DFT results

At the r²SCAN level, Zr4IrN2 (Cmcm, orthorhombic) shows an energy above the convex hull of 22 meV per atom, a cohesive energy of 7.08 eV/atom, a DOS(EF) of 0.41 per eV per atom, a γ_band of 6.72 mJ/(mol K²), a crystal density of 8.89 g/cm^3 and a formation enthalpy with spin-orbit coupling of -1.444 eV/atom. At the r²SCAN level, Hf4FeNi (I422, tetragonal) shows an energy above the convex hull of 70 meV per atom, a cohesive energy of 5.96 eV/atom, a DOS(EF) of 0.96 per eV per atom, a γ_band of 13.56 mJ/(mol K²), a crystal density of 12.71 g/cm^3 and a formation enthalpy with spin-orbit coupling of -0.169 eV/atom. According to r²SCAN, Ba2Zn2O2TeSe (P3m1, trigonal) has a CV,m at 50 K of 72.8 J/(mol K), a CV,m at 100 K of 128.8 J/(mol K), a CV,m at 200 K of 169.6 J/(mol K), a CV,m at 298 K of 183.2 J/(mol K), a CV,m at 600 K of 195.2 J/(mol K) and a CV,m at 1000 K of 197.6 J/(mol K). According to r²SCAN, Hf5TiIn4 (P4/mmm, tetragonal) has an energy above the convex hull of 33 meV per atom, a cohesive energy of 4.82 eV/atom, a DOS(EF) of 0.77 per eV per atom, a γ_band of 18.0 mJ/(mol K²), a crystal density of 11 g/cm^3 and a formation enthalpy with spin-orbit coupling of -0.210 eV/atom. According to r2SCAN+rVV10, harmonic, GeBrF (Pna21, orthorhombic) has a r2SCAN ratio of the top to the bottom of the first phonon gap (1 if gapless) of 1.27, a r2SCAN-calculated energy of zero-point motion of 29.8 meV per atom and a lattice vibrational entropy (r2SCAN, T = 298 K) of 119.7 J/(mol K). According to r²SCAN, BaAg2F8 (I-4, tetragonal) has an entropy of lattice vibrations at 50 K of 55 J/(mol K), an entropy of lattice vibrations at 100 K of 131 J/(mol K), an entropy of lattice vibrations at 200 K of 251 J/(mol K), an entropy of lattice vibrations at 298 K of 340 J/(mol K), an entropy of lattice vibrations at 600 K of 515 J/(mol K) and an entropy of lattice vibrations at 1000 K of 651 J/(mol K). At the PBEsol level, ScVB4 (P6/mmm, hexagonal) shows a lowest q = 0 optical phonon frequency ν_opt (minus sign if imaginary) of 277.9 1/cm, an αV/3 (300 K) of 5.215 ppm/K, an α⊥c(300 K) of 3.887 ppm/K, a c-axis coefficient of thermal expansion (CTE) at 300 K of 7.870 ppm/K, a Grüneisen coefficient at a temperature of 300 K of 1.302 and a CP(T = 300 K) of 91.32 J/(mol K). At the PBEsol+DMFT level, Cd2Fe3Si (R-3m, rhombohedral) (biaxially strained by +2.4% in the (0001) plane) shows a Sommerfeld coefficient γ of 187.44 mJ/(mol K²). According to r²SCAN, Th2Cu (I4/mcm, tetragonal) has an energy above the convex hull of 11 meV per atom, a cohesive energy of 5.34 eV/atom, a DOS(EF) of 1.10 per eV per atom, a γ_band of 7.80 mJ/(mol K²), a crystal density of 11.47 g/cm^3 and a formation enthalpy with spin-orbit coupling of -0.092 eV/atom. At the r2SCAN+rVV10 level, Sr3Sb2O (Cmcm, orthorhombic) shows an entropy of lattice vibrations at 50 K of 42.6 J/(mol K), an entropy of lattice vibrations at 100 K of 103.8 J/(mol K), an entropy of lattice vibrations at 200 K of 187.8 J/(mol K), an entropy of lattice vibrations at 298 K of 243.0 J/(mol K), an entropy of lattice vibrations at 600 K of 344.4 J/(mol K) and an entropy of lattice vibrations at 1000 K of 420.0 J/(mol K). At the r²SCAN level, Sc2Co5B4 (Fmmm, orthorhombic) shows an energy above the convex hull of 32 meV per atom, a cohesive energy of 5.61 eV/atom, a DOS(EF) of 0.38 per eV per atom, a γ_band of 9.8 mJ/(mol K²) and a crystal density of 6.25 g/cm^3. According to PBEsol+DMFT, ZrNiCuAl (P-6m2) (remark: doubtful: differences from other cells or methods may come from unequal k-meshes, smearings or other settings) has a Sommerfeld coefficient γ of 8.128 mJ/(mol K²). At the PBEsol+DMFT level, La2RhNiB2N2 (P-4m2) shows a Sommerfeld coefficient γ of 5.944 mJ/(mol K²). According to r²SCAN, Cr2FeB2 (P4/mbm) has an energy above the convex hull of 26 meV per atom, a cohesive energy of 5.12 eV/atom, a DOS(EF) of 0.51 per eV per atom, a γ_band of 6.05 mJ/(mol K²) and a crystal density of 6.86 g/cm^3. According to r2SCAN+rVV10, Pd3P2Se6S2 (P-3m1, trigonal) has an entropy of lattice vibrations at 50 K of 65 J/(mol K), an entropy of lattice vibrations at 100 K of 165 J/(mol K), an entropy of lattice vibrations at 200 K of 325 J/(mol K), an entropy of lattice vibrations at 298 K of 438 J/(mol K), an entropy of lattice vibrations at 600 K of 651 J/(mol K) and an entropy of lattice vibrations at 1000 K of 814 J/(mol K). According to r2SCAN+U, orthorhombic YTiO3 has a CV,m at 50 K of 11.0 J/(mol K), a CV,m at 100 K of 36.5 J/(mol K), a CV,m at 200 K of 78.0 J/(mol K), a CV,m at 298 K of 98.5 J/(mol K), a CV,m at 600 K of 117.0 J/(mol K) and a CV,m at 1000 K of 122.0 J/(mol K). According to r²SCAN, SrPdZn11 (C2/m, monoclinic) has an energy above the convex hull of 68 meV per atom, a cohesive energy of 1.92 eV/atom, a DOS(EF) of 0.36 per eV per atom, a γ_band of 11.2 mJ/(mol K²) and a crystal density of 7.30 g/cm^3. According to r2SCAN+rVV10, K2RhBr2Cl4 (I4/mmm) has an energy above the convex hull of 35 meV per atom, a cohesive energy of 3.13 eV/atom, a DOS(EF) of 0.53 per eV per atom, a γ_band of 11.16 mJ/(mol K²) and a crystal density of 3.44 g/cm^3. At the r²SCAN level, BaPtGeSi2 (I4mm, tetragonal) shows an energy above the convex hull of 49 meV per atom, a cohesive energy of 4.85 eV/atom, a DOS(EF) of 0.32 per eV per atom, a γ_band of 3.80 mJ/(mol K²), a crystal density of 7.49 g/cm^3 and a formation enthalpy with spin-orbit coupling of -0.653 eV/atom. According to r²SCAN, Pd4Pt5Zn2 (C2/m, monoclinic) has an energy above the convex hull of 42 meV per atom, a cohesive energy of 4.59 eV/atom, a DOS(EF) of 1.10 per eV per atom, a γ_band of 28.6 mJ/(mol K²), a crystal density of 15.65 g/cm^3 and a formation enthalpy with spin-orbit coupling of -0.246 eV/atom. According to r²SCAN, V2GaC (P63/mmc) has an entropy of lattice vibrations at 50 K of 3.6 J/(mol K), an entropy of lattice vibrations at 100 K of 18.0 J/(mol K), an entropy of lattice vibrations at 200 K of 52.0 J/(mol K), an entropy of lattice vibrations at 298 K of 80.4 J/(mol K), an entropy of lattice vibrations at 600 K of 140.8 J/(mol K) and an entropy of lattice vibrations at 1000 K of 189.6 J/(mol K). At the r²SCAN level, ScWMo4 (C2/m, monoclinic) shows an energy above the convex hull of 41 meV per atom, a cohesive energy of 5.71 eV/atom, a DOS(EF) of 0.63 per eV per atom, a γ_band of 8.88 mJ/(mol K²), a crystal density of 10.42 g/cm^3 and a formation enthalpy with spin-orbit coupling of 0.043 eV/atom. At the PBEsol+DMFT level, Pt2CoAl4 (P4/mmm, tetragonal) shows a Sommerfeld coefficient γ of 20.839 mJ/(mol K²). According to r²SCAN, Mg2MnRh9 (P4/mmm, tetragonal) has an energy above the convex hull of 53 meV per atom, a cohesive energy of 4.84 eV/atom, a DOS(EF) of 0.99 per eV per atom, a γ_band of 28.0 mJ/(mol K²) and a crystal density of 10.14 g/cm^3.